Computed values

At the vdW-DF3-opt1 level, RhAuCu4 [Pmmm] shows a unit-cell volume of 77.10 Å³ and a number of formula units Z of 1. At the r2SCAN level, Hf2Ga [I4/mcm] shows a unit-cell volume (12 atoms) of 235.0 Å³ and a volume per atom of 19.58 Å³.